Computed values

Calculations on the RuV/amorphous SiO2 interface with r2SCAN with HSE06 band edges (remark: a learned potential made the glass; doubtful) yield a φBp of 5.149 eV.
With r2SCAN with hybrid band edges, we obtain for amorphous Ta0.6Ca0.4O1.9 on GaN (remark: a learned potential made the glass) a valence-edge offset (barrier for holes) of 1.324 eV.
With r2SCAN with hybrid band edges, we obtain for a film of amorphous Sr2Ta2O7 on GaN (remark: a learned potential made the glass) a valence-edge offset (barrier for holes) of 1.30 eV.
Calculations on Fm-3m TiC(100) on Cmcm TlI(010) with r2SCAN+rVV10 with HSE06 band edges (remark: this method failed a lab check: a barrier's change between two metals on one substrate) yield a φBp of 1.05 eV.
With r2SCAN+rVV10 with HSE06 band edges, we obtain for 1L Bi2Se3 contacted by Cu3Au (111) (remark: this method failed a lab check: a barrier's change between two contacts, against spectra) a φBp of 1.776 eV.
With r2SCAN with HSE06 band edges, we obtain for the Pt3Hf/amorphous SiO2 interface (remark: a learned potential made the glass; doubtful) a φBp of 4.55 eV.
With r2SCAN with hybrid band edges, we obtain for a film of amorphous AlHoO3 on GaN (remark: a learned potential made the glass; 4f levels left out) a valence-edge offset (barrier for holes) of 1.36 eV.
With r2SCAN+rVV10 with HSE06 band edges, we obtain for a P-3m1 Ta2C (10-10)/Pnna BiNbO4 (110) Schottky contact (remark: this method failed a lab check: a barrier's change between two metals on one substrate) a φBp of 3.54 eV.
Calculations on a film of amorphous Nb0.6Zr0.4O2.3 on GaN with r2SCAN with hybrid band edges (remark: a learned potential made the glass) yield a valence-edge offset (barrier for holes) of 1.307 eV.
With r2SCAN with hybrid band edges, we obtain for a film of amorphous HfO2 on GaN (remark: a learned potential made the glass) a valence-edge offset (barrier for holes) of 1.025 eV. In the lab, the interface of GaN with HfO2 shows a valence band offset of 0.3 eV (in size).
With r2SCAN+rVV10 with HSE06 band edges, we obtain for a Fm-3m TaC (100)/Pnma BaH2 (011) Schottky contact (remark: this method failed a lab check: a barrier's change between two metals on one substrate) a φBp of 3.22 eV.
Calculations on a film of amorphous Dy0.8Mg0.2O1.4 on GaN with r2SCAN with hybrid band edges (remark: a learned potential made the glass; 4f levels left out) yield a valence-edge offset (barrier for holes) of 0.941 eV.
With r2SCAN with HSE06 band edges, we obtain for the Ti3Ir/amorphous Al2O3 interface (remark: a learned potential made the glass; doubtful) a φBp of 4.607 eV.
With r2SCAN with HSE06 band edges, we obtain for the NiSi/amorphous HfO2 interface (remark: a learned potential made the glass; doubtful) a φBp of 3.875 eV.
With r2SCAN with HSE06 band edges, we obtain for the crystalline AlTc/amorphous ZrO2 interface (remark: a learned potential made the glass; doubtful) a φBp of 3.915 eV.
Calculations on 1L BiOBr contacted by Ru (10-10) with r2SCAN+rVV10 with HSE06 band edges (remark: this method failed a lab check: a barrier's change between two contacts, against spectra) yield a φBp of 3.545 eV.